DFT results

When Ca8NiCu2 (space group C2/m) is calculated with r²SCAN+rVV10, the colour CIELAB (L*) is 86, the colour CIELAB (a*) is -2, the colour CIELAB (b*) is 8 and the colour CIELAB (C*) is 8.

When substitutional Li on the Sr site (LiSr) in Sr₃P₆O₆N₈ (space group P-3) (Wyckoff position 2d (1/3, 2/3, 0.12), in equilibrium with the host's decomposition products) is calculated with r²SCAN with HSE06 band edges (remark: further charges may be stable), the formation energy with Fermi level at valence band top (charge 0) is 3.23 eV and the formation energy with Fermi level at valence band top (charge -1) is 4.00 eV.